{"compound": "Ta2Si (ditantalum silicide)", "space_group": "I4/mcm, tetragonal", "method": "r2SCAN meta-GGA", "volume of the conventional unit cell [Å³]": 192.1, "number of formula units Z": 4}
{"compound": "Pd5Ga3", "space_group": "Pbam, orthorhombic", "method": "r2SCAN meta-GGA", "unit-cell volume [Å³]": 233.0, "number of formula units Z": 2}
{"compound": "LaAuTe", "space_group": "P4/nmm, tetragonal", "method": "HSE06 hybrid DFT", "conventional cell volume [Å³]": 174.8, "number of atoms in the cell": 6}
{"compound": "Pb2ZrSnO6", "space_group": "Pmm2, orthorhombic", "method": "r2SCAN meta-GGA", "unit-cell volume (10 atoms) [Å³]": 141.8}
{"compound": "BaBePH", "space_group": "P3m1", "method": "r2SCAN+rVV10", "cell volume V [Å³]": 68.88, "number of atoms in the cell": 4, "volume per atom [Å³]": 17.22}
{"compound": "WTiO4", "space_group": "I-4m2, tetragonal", "method": "DFT-LDA", "unit-cell volume (Z = 2) [Å³]": 127.1}
{"compound": "HfTa2C2", "space_group": "R-3m, rhombohedral", "method": "r2SCAN meta-GGA", "cell volume V (hexagonal axes) [Å³]": 198.9, "number of atoms in the cell": 15}
{"compound": "NdAgAs2", "space_group": "P4/nmm, tetragonal", "method": "r2SCAN meta-GGA", "unit cell volume [Å³]": 173.8, "number of atoms in the cell": 8}
{"compound": "ZrTiO4 (zirconium titanate)", "space_group": "P-42_1m, tetragonal", "method": "LDA+U", "cell volume (12 atoms) [Å³]": 136.6}
{"compound": "TaNbAs2", "space_group": "Imm2, orthorhombic", "method": "r2SCAN+rVV10", "unit-cell volume [Å³]": 138.6, "number of formula units Z": 2}
{"compound": "Cd3IrAu2", "space_group": "P4/mmm, tetragonal", "method": "r2SCAN meta-GGA", "volume of the conventional unit cell [Å³]": 107.8, "number of formula units Z": 1, "volume per atom [Å³]": 17.97}
{"compound": "RbSnCl3 (rubidium tin trichloride)", "space_group": "P2_1/c, monoclinic", "method": "r2SCAN+rVV10", "unit cell volume (20 atoms) [Å³]": 613.0}
{"compound": "Cd4SeS3", "space_group": "P-43m", "method": "PBEsol+D3", "cell volume V [Å³]": 200.4, "number of atoms in the cell": 8}
{"compound": "fluorite cerium dioxide", "method": "PBE+D3(BJ)", "cell volume (Z = 4) [Å³]": 161.5}
{"compound": "LaAgZn2", "space_group": "Fm-3m, cubic", "method": "PET-OMat-S (machine-learned potential)", "unit cell volume (Z = 4) [Å³]": 338.8, "volume per atom [Å³]": 21.17}
{"compound": "SrCu2S2", "space_group": "I4/mmm", "method": "PET-OMat-S (machine-learned potential)", "cell volume V [Å³]": 179.6, "number of atoms in the cell": 10}
{"compound": "ZnFeCr4O8", "space_group": "F222, orthorhombic", "method": "r2SCAN+U", "conventional cell volume [Å³]": 584.6, "number of atoms in the cell": 56}
{"compound": "cubic niobium monocarbide", "method": "AM05", "unit cell volume (Z = 4) [Å³]": 87.54}
{"compound": "MnFe5Pt2", "space_group": "I4/mmm, tetragonal", "method": "PET-OMat-S (machine-learned potential)", "cell volume V (Z = 2) [Å³]": 208.4}
{"compound": "HfCuIr2Co2Al2", "space_group": "P-4m2, tetragonal", "method": "DFT (PBEsol)", "unit-cell volume [Å³]": 105.8, "number of formula units Z": 1}
{"compound": "Hf2Ag", "space_group": "I4/mmm, tetragonal", "method": "DFT (PBEsol)", "remark": "doubtful", "unit cell volume (6 atoms) [Å³]": 119.0}
{"compound": "Heusler TiCu2Al", "method": "optB88-vdW", "unit cell volume (16 atoms) [Å³]": 217.7}
{"compound": "SrDy2O4", "space_group": "Pnma, orthorhombic", "method": "HSE06 hybrid DFT", "conventional cell volume [Å³]": 408.8, "number of atoms in the cell": 28, "volume per atom [Å³]": 14.60}
{"compound": "Sr2OS", "space_group": "R-3m, rhombohedral", "method": "DFT (PBEsol)", "cell volume V (hexagonal axes, Z = 3) [Å³]": 256.9, "volume per atom [Å³]": 21.41}